Simulation summary

At the r²SCAN+rVV10 level, a neutral vacant Cl site (VCl) in Zr6CsBCl14 [Cmce, #64] shows a vacancy-induced change in total magnetic moment of 0.93 Bohr magnetons. At the DFT-r2SCAN level, a neutral vacant O site (VO) in Ru4MnSr10O20 [I4/mmm, #139] shows a vacancy-induced change in total magnetic moment of 0.67 Bohr magnetons. According to DFT-r2SCAN, a neutral vacant O site (VO) in SrBa2TeO6 [R-3, #148] has a vacancy-induced change in total magnetic moment of 0.00 Bohr magnetons.